Simulation summary

Compound; Space group; Theory; Unit cell volume [Å³]; Number of atoms in the cell; Volume per atom [Å³]
Ag2 Ge1 Hg1 S4; I-42m; r2SCAN; 370.6; 16; 23.16